When the scandium telluride Sc2Te3 (Fddd) is calculated with DFT-PBEsol, the unit cell volume (Z = 16) is 2286 Å³.